DFT results

According to r²SCAN, LaPd5Ge2 [C2/m] has a conventional cell volume (16 atoms) of 283.6 Å³.
At the r²SCAN level, Nb₂W₇C₈O₂ [R3m] shows a conventional cell volume (hexagonal axes, 57 atoms) of 618.4 Å³ and a volume per atom of 10.85 Å³.
According to SCAN, Hf₃ZrC [Pm3̄m] has a conventional cell volume (5 atoms) of 93.92 Å³.
According to r²SCAN, Ca₂AlGaO₅ [P1] has a conventional cell volume of 211.4 Å³ and a number of atoms in the cell of 18.